Computed values

tetragonal La2SnTe (space group #141) (temperature: 300, grain: 20, mass of: Te, mass: 79.0) was studied in Boltzmann equation in the hybrid HSE06, with Te's mass set to 79 (remark: without scattering by electrons; metallic, and in good metals electrons carry most of the heat; the lattice part leaves out scattering by electrons, so may be too high), where its direction-averaged lattice thermal conductivity κ_lat at 300 K from the HSE06 phonon BTE with one element's atomic mass altered equals 15.02 W/(m·K), its lattice thermal conductivity along the most conductive direction at 300 K from the Boltzmann transport equation (HSE06, atomic mass of one element changed) equals 16.97 W/(m·K), its HSE06 Boltzmann-transport lattice thermal conductivity κl along the poorest-conducting direction at 300 K after mass substitution on one element equals 11.12 W/(m·K), its ratio of maximum to minimum directional lattice thermal conductivity at 300 K from the Boltzmann transport equation with HSE06 and a modified atomic mass for one element equals 1.53, its directionally averaged lattice thermal conductivity of the isotopically pure crystal at 300 K from the Boltzmann transport equation using HSE06, with an altered atomic mass for one element equals 15.34 W/(m·K) and its HSE06 phonon BTE thermal conductivity in the a direction at 300 K with a modified mass for one atomic species equals 16.97 W/(m·K).